{"compound": "CaZrO₃ (100) (Pnma) on a ML MoS₂ substrate", "method": "r²SCAN+rVV10", "remark": "this method missed its lab check", "out-of-plane high-frequency dielectric constant of the film": 4.32}
{"compound": "HfO₂ (110) (Fm3̄m) (distorted by relaxation) on an IrO₂ (100) (P4₂/mnm) substrate", "method": "r²SCAN+rVV10", "remark": "this method missed its lab check", "out-of-plane high-frequency dielectric constant of the film": 4.92}